Simulation summary

At the GGA-PBE level, rhombohedral Cd2BiCl [R3m] (remark: doubtful) shows a cell volume V (hexagonal axes) of 439.5 Å³, a number of formula units Z of 3 and a volume per atom of 36.63 Å³.

According to r2SCAN+D3(BJ), monoclinic Ba2BiSb3Se8 [Cm] has a cell volume V of 865.7 Å³ and a number of atoms in the cell of 28.